First-principles data

| compound | space group | theory | calculated whole band gap of the insulating spin [eV] |
|---|---|---|---|
| orthorhombic Cu$_{2}$OF$_{2}$ | Ibam | DFT-r2SCAN | 2.66 |
| monoclinic LiV$_{2}$Br$_{8}$ | C2/m | r2SCAN+U+rVV10 | 3.45 |
| monoclinic Na$_{2}$PaPuS$_{4}$ | P2/m | DFT-r2SCAN | 3.25 |
| monoclinic EuCu(CO$_{3}$)$_{2}$ | C2/c | r2SCAN+U | 4.32 |
| Heusler Co$_{2}$TiSi | - | DFT-r2SCAN | 1.27 |
| tetragonal LiV$_{2}$F$_{6}$ | P4$_{2}$/mnm | r2SCAN+U | 7.95 |